Simulation summary

Calculations on ε-cobalt (#213) (-3% biaxial strain in the (110) plane) with PBEsol yield a density of states within about 0.4 eV of the Fermi energy of 1.044 states/eV per atom, a spin polarization near E_F of -59.94 %, a highest spin moment of any atom of 1.711 μB and an average in-plane normal stress (+ tensile, − compressive) of -13.51 GPa. When unstrained Co (phase not stated) is measured, the ordered moment is 1.71 μB (for Co, net of 3d and 4s parts, neutron diffraction).

With HSE06, we obtain for RbBrCl2 (#166) (-1% biaxial strain in the (0001) plane) a mean atomic volume of 31.7 Å^3/atom.

With r2SCAN, we obtain for Ca2TaCo4Si3 (P-4m2) a stiffness matrix element C33 of 172.5 GPa, a stiffness matrix element C44 of 66.43 GPa, a Poisson's ratio ν_H in the Hill approximation of 0.295, a v_L (polycrystal) of 5.793 km/s, a polycrystalline transverse sound velocity of 3.125 km/s and an elastic-constant Debye temperature T_D of 418.0 K.

With r2SCAN, we obtain for Ge3N4 (P31c) a highest phonon frequency ω_max of 909 1/cm, a highest zone-centre LO frequency of 909 1/cm, a mean phonon frequency of 477 1/cm, a Debye characteristic temperature from the first moment of the phonon spectrum of 914 K, a largest phonon band gap of 269 1/cm and an E_ZPE of 88.6 meV atom⁻¹.

Calculations on TaPd2 (Immm) (-0.75% biaxial strain in the (100) plane) with r2SCAN+rVV10 yield a computed band gap of 0.00 eV.

Calculations on Sc3PdPt2Ga3 (#189) with r2SCAN yield a n(Sc 3d) per atom summed over filled states of 1.8, a centre of gravity of the occupied Sc 3d states with respect to the Fermi energy of -2.41 eV, a n(Pd 4d) per atom summed over filled states of 9.2, a centre of gravity of the occupied Pd 4d states with respect to the Fermi energy of -3.69 eV, a n(Pt 5d) per atom summed over filled states of 8.9 and a centre of gravity of the occupied Pt 5d states with respect to the Fermi energy of -3.77 eV.

Calculations on Sc5As2 (#15) with r2SCAN yield a volumetric mass density of 4.15 g/cm^3.

Calculations on monoclinic Cu2SiS3 (#9) (+3.6% uniaxial strain along [001]) with PBEsol yield a mean atomic volume of 17.3 Å^3/atom.

With AMSET (on r2SCAN's bands), we obtain for SrAu2Se2 (#141) an electron mobility μ_n in the solar cell of 29.0 cm²/Vs and a hole drift mobility in the PV cell of 20.5 cm²/Vs.

With r2SCAN+U+rVV10, we obtain for MnScCl6 (C2) a size of the Sc NMR quadrupolar coupling C_Q of 6.54 MHz and a highest-frequency Sc NQR line of 1.35 MHz.

Calculations on Mg2Cd3SSe4 (#160) with PET-MAD-S 1.6 (machine-learned potential) yield a wavenumber of the lowest-lying optical phonon at the Brillouin zone centre (negative if imaginary) of 26.62 1/cm.

Calculations on Ta3VC2P2 (#164) with r2SCAN yield a mean atomic volume of 12.9 Å^3/atom.